Simulation summary

Q: What does PBEsol give for monoclinic Hg2PbTeSSe in P2_1, #4?
A: The ⟨d_NN⟩ (Pb site, 4-fold coordination) is 2.941 Å.